crystal & symmetry & functional & result \\
\hline
Zr2NiRu & Pmc21 & MACE-MPA-0 (machine-learned potential) & unit-cell volume (8 atoms) 140.1 Å³ \\
monoclinic MoNbLiS$_{4}$ & No. 10 & HSE06+D3 & unit-cell volume 218.0 Å³; number of atoms in the cell 14 \\
tetragonal Au$_{2}$MoW$_{2}$Si$_{5}$ & No. 129 & r²SCAN & unit-cell volume 590.0 Å³; number of formula units Z 4 \\
monoclinic PtZrS$_{4}$ & No. 12 & PET-OMAD-S+D3(BJ) (machine-learned potential) & unit-cell volume (Z = 8) 898.9 Å³; volume per atom 18.73 Å³ \\